DFT results

With DFT-LDA, we obtain for BaSrTi2O6 [P4/mmm] a conventional cell volume of 119.0 Å³ and a number of atoms in the cell of 10.

With r2SCAN meta-GGA, we obtain for LaRh$_{3}$ [R-3m, #166] a conventional cell volume (hexagonal axes) of 650.9 Å³, a number of atoms in the cell of 36 and a volume per atom of 18.08 Å³.